formula & symmetry & method & magnetic anisotropy energy density [MJ/m³] & anisotropy energy E_ani [meV per magnetic atom] & spin-only saturation magnetization μ₀M_s [T] \\
\hline
AuFe2V2 & No. 127 & r²SCAN + spin-orbit coupling & -2.32 & -0.25 & 0.15 \\